Rb$_6$I$_2$BrCl$_3$ (C2/m, No. 12) by r2SCAN+rVV10 → electron mass (at 21° from [10−1]) 0.39 m_e, electron mass (across that direction) 0.41 m_e